r²SCAN run on cubic ordered Hf0.25Ti0.75C (Pm-3m) finished: vibrational free energy at 50 K = 77 meV per atom, vibrational free energy at 100 K = 77 meV per atom, vibrational free energy at 200 K = 71 meV per atom, vibrational free energy at 298 K = 60 meV per atom, vibrational free energy at 600 K = -11 meV per atom, vibrational free energy at 1000 K = -158 meV per atom
r²SCAN+rVV10 run on cubic Sr3LaP3 (P2_13) finished: vibrational free energy at 50 K = 28 meV per atom, vibrational free energy at 100 K = 23 meV per atom, vibrational free energy at 200 K = 2 meV per atom, vibrational free energy at 298 K = -30 meV per atom, vibrational free energy at 600 K = -172 meV per atom, vibrational free energy at 1000 K = -419 meV per atom
r²SCAN run on tetragonal CaGe3 (I4/mmm) finished: vibrational free energy at 50 K = 23 meV per atom, vibrational free energy at 100 K = 18 meV per atom, vibrational free energy at 200 K = -5 meV per atom, vibrational free energy at 298 K = -41 meV per atom, vibrational free energy at 600 K = -193 meV per atom, vibrational free energy at 1000 K = -454 meV per atom
r²SCAN+U run on CaMnF6 (R-3) finished: vibrational free energy at 50 K = 57 meV per atom, vibrational free energy at 100 K = 55 meV per atom, vibrational free energy at 200 K = 42 meV per atom, vibrational free energy at 298 K = 22 meV per atom, vibrational free energy at 600 K = -79 meV per atom, vibrational free energy at 1000 K = -269 meV per atom
r²SCAN run on LiSr3SbO6 (R-3c) finished: vibrational free energy at 50 K = 55 meV per atom, vibrational free energy at 100 K = 53 meV per atom, vibrational free energy at 200 K = 41 meV per atom, vibrational free energy at 298 K = 21 meV per atom, vibrational free energy at 600 K = -79 meV per atom, vibrational free energy at 1000 K = -269 meV per atom
r²SCAN run on monoclinic TlHPO3 (P2_1/c) finished: vibrational free energy at 50 K = 109 meV per atom, vibrational free energy at 100 K = 105 meV per atom, vibrational free energy at 200 K = 89 meV per atom, vibrational free energy at 298 K = 68 meV per atom, vibrational free energy at 600 K = -29 meV per atom, vibrational free energy at 1000 K = -206 meV per atom
r²SCAN+U run on monoclinic Ag3MnF7 (Cm) finished: vibrational free energy at 50 K = 38 meV per atom, vibrational free energy at 100 K = 34 meV per atom, vibrational free energy at 200 K = 15 meV per atom, vibrational free energy at 298 K = -13 meV per atom, vibrational free energy at 600 K = -142 meV per atom, vibrational free energy at 1000 K = -371 meV per atom
r²SCAN+U run on rhombohedral MnTi(BO3)2 (R-3) finished: vibrational free energy at 50 K = 99 meV per atom, vibrational free energy at 100 K = 98 meV per atom, vibrational free energy at 200 K = 93 meV per atom, vibrational free energy at 298 K = 81 meV per atom, vibrational free energy at 600 K = 17 meV per atom, vibrational free energy at 1000 K = -120 meV per atom
r²SCAN run on tetragonal MgZnGeO4 (P4_122) finished: vibrational free energy at 50 K = 72 meV per atom, vibrational free energy at 100 K = 71 meV per atom, vibrational free energy at 200 K = 65 meV per atom, vibrational free energy at 298 K = 51 meV per atom, vibrational free energy at 600 K = -25 meV per atom, vibrational free energy at 1000 K = -181 meV per atom
r²SCAN+rVV10 run on LaZnSbS (R-3m) finished: vibrational free energy at 50 K = 25 meV per atom, vibrational free energy at 100 K = 19 meV per atom, vibrational free energy at 200 K = -5 meV per atom, vibrational free energy at 298 K = -40 meV per atom, vibrational free energy at 600 K = -192 meV per atom, vibrational free energy at 1000 K = -453 meV per atom
r²SCAN run on monoclinic KNd2NbO6 (C2/m) finished: vibrational free energy at 50 K = 58 meV per atom, vibrational free energy at 100 K = 56 meV per atom, vibrational free energy at 200 K = 45 meV per atom, vibrational free energy at 298 K = 26 meV per atom, vibrational free energy at 600 K = -70 meV per atom, vibrational free energy at 1000 K = -254 meV per atom
r²SCAN+rVV10 run on rhombohedral CdInPS (R3m) finished: vibrational free energy at 50 K = 34 meV per atom, vibrational free energy at 100 K = 30 meV per atom, vibrational free energy at 200 K = 9 meV per atom, vibrational free energy at 298 K = -21 meV per atom, vibrational free energy at 600 K = -156 meV per atom, vibrational free energy at 1000 K = -395 meV per atom